Calculated properties

1. hexagonal InGaS2 [P63mc]: PBE+D3(BJ) cell volume V (8 atoms) 189.9 Å³
2. monoclinic C9H14N4O4 [P21]: r²SCAN+rVV10 cell volume V 500.3 Å³, number of formula units Z 2
3. orthorhombic CaNb2Se4 [Pbcm]: r²SCAN cell volume V (Z = 4) 638.7 Å³, volume per atom 22.81 Å³
4. Pb24CuSn7Te32 [R3m]: r²SCAN+rVV10 cell volume V (hexagonal axes, 192 atoms) 6467 Å³